Calculated properties

formula & space group & method & result \\
\hline
NaPS & P2$_1$/m & DFT (r2SCAN) & unit cell volume 133.6 Å³; number of formula units Z 2 \\
GeSn & P6$_3$mc & DFT (PBEsol) & unit cell volume 119.5 Å³; number of formula units Z 2 \\
zinc-blende tantalum carbide & - & SevenNet-l3i5 (machine-learned potential) & conventional cell volume 113.1 Å³; number of formula units Z 4 \\
Ba2TiO4 & I4/mmm & optB88-vdW & unit cell volume 220.5 Å³; number of formula units Z 2 \\
NiP$_2$Se$_6$Ti & C2 & rev-vdW-DF2 & cell volume 453.1 Å³; number of atoms in the cell 20; volume per atom 22.65 Å³ \\
ZnFe2GeN4 & Pc & DFT (r2SCAN) & volume of the conventional unit cell 181.8 Å³; number of atoms in the cell 16; volume per atom 11.36 Å³ \\
Ni$_2$Rh$_3$ & R-3m & DFT (r2SCAN) & volume of the unit cell (hexagonal axes) 190.9 Å³; number of formula units Z 3 \\
Cu$_4$Ga$_2$Zn$_3$ & R-3m & DFT (r2SCAN) & unit cell volume (hexagonal axes) 367.7 Å³; number of formula units Z 3 \\